First-principles data

Task: estimate the r²SCAN+rVV10 result for CsSc2Zr5N8 [P-6m2].
Answer: total magnetic moment per atom 0.0 μB/atom

Q: What does r²SCAN+rVV10 give for HfCO4 [I4_1/amd, #141]?
A: The total magnetic moment per atom is 0.0 μB/atom.

Q: What does r²SCAN+U+rVV10 give for Mn(OH)Br [P6_3mc, #186]?
A: The total magnetic moment per atom is 0.0 μB/atom.

Task: estimate the r2SCAN result for half-Heusler VCoSb.
Answer: total magnetic moment per atom 0.3 μB/atom
Experiment gives it a saturation moment per atom of 0.06 μB (C1_b half-Heusler).

Task: estimate the r²SCAN+U result for Ba2CuWO6 [Cmc2_1, #36] (remark: the magnetic order is undecided).
Answer: total magnetic moment per atom 0.1 μB/atom

Task: estimate the HSE06 result for Co3Si [Pmmn, #59].
Answer: total magnetic moment per atom 1.2 μB/atom

Task: estimate the LDA result for U2Mo [P6/mmm].
Answer: total magnetic moment per atom 0.0 μB/atom

Q: What does r2SCAN give for FeIr4 [R-3m]?
A: The total magnetic moment per atom is 0.6 μB/atom.

Q: What does r2SCAN give for La8Te [P-62m]?
A: The total magnetic moment per atom is 0.2 μB/atom.

Q: What does r²SCAN+rVV10 give for Na4UZr3Te8 [R-3m, #166]?
A: The total magnetic moment per atom is 0.0 μB/atom.

Q: What does r2SCAN give for Am3TaO7 [Cmcm, #63]?
A: The total magnetic moment per atom is 1.6 μB/atom.

Task: estimate the HSE06 result for NaLi2MoF6 [R-3, #148] (+3% uniaxial strain along [0001], other dimensions held).
Answer: total magnetic moment per atom 0.3 μB/atom

Task: estimate the HSE06 result for VO2 [Fd-3m, #227].
Answer: total magnetic moment per atom 0.3 μB/atom

Task: estimate the BLYP result for LaTi2Al20 [Fd-3m, #227].
Answer: total magnetic moment per atom 0.0 μB/atom

Q: What does r2SCAN give for Zr2Co2Au [Immm]?
A: The total magnetic moment per atom is 0.2 μB/atom.

Task: estimate the r2SCAN result for Ti3MnGa2C2 [P3m1, #156].
Answer: total magnetic moment per atom 0.0 μB/atom